Compound, Symmetry, System, Theory, Remark, Result
orthorhombic ZnGeN2, Pna21, "Sm on Zn's site, in equilibrium with the phases into which the crystal would decompose", r2SCAN with HSE06 band edges, further charges may be stable, formation energy at the VBM for charge state +1 -0.17 eV; formation energy at the VBM for charge state 0 3.05 eV
Cs2Ti2NbTe5, No. 187, "double counting: fixed, bands: r2scan, kelvin: 600", r2SCAN+DMFT at 600 K with a fixed double counting, -, "spectral weight on magnetic ions normalised to the total at the poorer edge of the DMFT energy gap, assigned 0 if there is no gap or a broad band sets it 0.00 %"
BiAlRuO6, No. 102, temp. 300 K, r2SCAN meta-GGA, -, wavenumber below which modes carry 50% of the heat in a polycrystal with 100 nm grains 93 cm⁻¹; wavenumber below which modes carry 90% of the heat in a polycrystal with 100 nm grains 268 cm⁻¹
skutterudite Co2Ge3Te3, -, "O_Te defect, on the 18f position with (x, y, z) = (0.05, 0.6, 0.6)", r2SCAN with HSE06 band edges, further charges may be stable, E(0/−) - E_VBM 0.89 eV; E_CBM - E(0/−) 0.20 eV
rock-salt PbTe, -, "temperature: 600, bands: hse06, carriers: holes, doping: 19", "AMSET without the carriers' screening of phonons (r2SCAN's bands fitted to HSE06's, with spin-orbit coupling)", -, POP share of the total hole scattering rate at 600 K (pure crystal) 91 %; polar optical phonon scattering rate of holes in the pure crystal at 600 K 91.4 per ps; Seebeck coefficient calculated with AMSET at 600 K and a hole concentration of 10¹⁹ cm⁻³ 283 uV/K
Ta8Nb2CrMo, No. 139, -, r2SCAN meta-GGA, -, density of states N(E) averaged over approximately E_F ± 0.4 eV 1.151 states/eV per atom
NiCuAl2(110) slab, No. 225, 8.2 Å thick, HSE06 hybrid DFT, -, calculated E_g 0.00 eV
Na2CaWF8, No. 47, -, HSE06 hybrid DFT, -, calculated E_g 3.29 eV
ZnSc2GeN4, No. 82, at the lattice parameters of ZnSc2SnN4, PET-MAD-S 1.6 (machine-learned potential), -, min. optical phonon freq. at Γ (imag. as negative) 165.9 cm⁻¹
Mg2In9Sn, P4/mmm, -, r2SCAN meta-GGA, -, C11 56.6 GPa; C12 37.6 GPa; C13 41.1 GPa; C33 51.2 GPa; C44 7.2 GPa; C66 12.6 GPa
Ni6Ga8Si, R-3, -, r2SCAN meta-GGA, -, "CIE L* 76; CIELAB a* (+ red, − green) -1; CIELAB b* 2; C* (CIELAB color) 2"
LaSnO2Br, I4mm, -, r2SCAN meta-GGA, -, average volume per atom 21.1 Å³ per atom
Ir5Ga6, Immm, -, r2SCAN meta-GGA, -, closest Ir–Ga contact distance 2.56 Å
"Pm-3m NbRh3(111)/P-3m1 Mg3Sb2(0001) interface, lattice match 2", -, -, r2SCAN+rVV10 with HSE06 band edges, this method failed a lab check: a barrier's change between two metals on one substrate, n-type barrier height -0.400 eV; p-type barrier height 0.918 eV
BiPdSbO6, No. 163, -, r2SCAN meta-GGA, without LO-TO splitting, highest Γ-point phonon frequency 661 cm⁻¹
BeGeN2, No. 26, "temperature: 300, grain: 20", "Boltzmann equation in PET-MAD, on a structure that the potential relaxed and DFT didn't", -, "average κ_L at 300 K (MLIP, BTE) 86.18 W/mK; largest eigenvalue of the κ_l tensor at 300 K (MLIP + BTE) 130.79 W/mK; LTC in the most thermally resistive direction at 300 K from the phonon Boltzmann equation with MLIP force constants 62.92 W/mK; lattice thermal conductivity anisotropy ratio κ_max/κ_min at 300 K (BTE, machine-learned potential) 2.08; average isotopically pure lattice thermal conductivity at 300 K (BTE, machine-learning potential) 108.15 W/mK; mean relative phonon linewidth at 300 K (BTE, machine-learning potential) 0.25 %"
SrCuScSe3, Cmcm, -, r2SCAN meta-GGA, -, optical dielectric constant 7.75; ionic contribution to the dielectric constant 11.2; n 2.78; refractive index anisotropy (Δn) 0.313; sub-bandgap reflectance 0.222; electronic polarisability 22.5 Å³ per formula unit
YbIn2Se4, No. 66, -, r2SCAN+rVV10, -, average on-site force constant of Yb 45 N/m; average on-site force constant of In 133 N/m; average on-site force constant of Se 98 N/m
CaTeO4, No. 88, -, r2SCAN meta-GGA, -, closest Te–O contact distance 1.83 Å; closest Ca–O contact distance 2.42 Å
Ir5In, No. 189, -, GGA-PBEsol, -, bulk modulus B 265 GPa
glaserite-type Cs1.5Na0.5MoO4, -, -, r2SCAN meta-GGA, -, C11 46.2 GPa; C12 22.1 GPa; C13 8.8 GPa; C33 71.0 GPa; C44 8.6 GPa; C14 2.8 GPa
CaLa2SnO6, No. 148, -, r2SCAN meta-GGA, -, 5d orbital population per La atom (occupied states) 1.2; centroid of the occupied La 5d PDOS (E_VBM = 0) -1.98 eV; 4f orbital population per La atom (occupied states) 0.2; centroid of the occupied La 4f PDOS (E_VBM = 0) -1.26 eV; 5s orbital population per Sn atom (occupied states) 0.6; centroid of the occupied Sn 5s PDOS (E_VBM = 0) -5.63 eV
PtTlSe, C2/m, -, GGA-PBEsol, -, min. optical phonon freq. at Γ (imag. as negative) 50.21 cm⁻¹
MgHfO3, No. 161, -, r2SCAN meta-GGA, -, electric field gradient V_zz at Mg 0.70 ×10²¹ V/m²; electric field gradient asymmetry η at the magnesium nucleus 0.00; size of the Mg NMR quadrupolar coupling C_Q 3.37 MHz; position of the highest-frequency peak in the magnesium NQR spectrum 1.01 MHz; electric field gradient V_zz at Hf 9.97 ×10²¹ V/m²; electric field gradient asymmetry η at the hafnium nucleus 0.00
Lu4Al2O9, P21/c, -, an estimate of Ce³⁺'s light (r2SCAN+U ΔSCF and a learned potential's force constants), -, estimated ΔE_Stokes(Ce³⁺) 0.19 eV; estimated FWHM of each of the two Ce³⁺ emission bands at 300 K 186 meV
Sc8RuAg2, No. 12, -, r2SCAN meta-GGA, -, bulk modulus B 71 GPa
Hf2Sn, No. 139, -, rSCAN, -, density of states N(E) averaged over approximately E_F ± 0.2 eV 0.448 states/eV per atom; ⟨v_F⟩ 3.519 10⁵ m/s
Fe4Co, Fmmm, -, r2SCAN meta-GGA, -, bulk modulus B 188 GPa
LiMg2ReN4, No. 31, -, r2SCAN meta-GGA, -, E_f -0.83 eV/atom
ordered Cs0.25Rb0.25K0.5SrBi, No. 107, "+1.6% biaxial strain parallel to (001), zero out-of-plane strain", HSE06 hybrid DFT, -, calculated E_g^dir 1.216 eV; harmonic average of the effective mass of holes over crystal directions 0.852 m₀; median optical transition energy 3.358 eV
FeCoNi14, Amm2, -, GGA-PBEsol, -, total magnetic moment per atom 0.79 μB/atom
Na2ThSb2, P-3m1, -, HSE06 hybrid DFT, -, average volume per atom 31.5 Å³ per atom